{"formula": "CaAl2Ga2O7", "sg": "C2/c", "case": "chemically disordered alloy", "xc": "r2SCAN", "formation energy [eV per atom]": -2.81}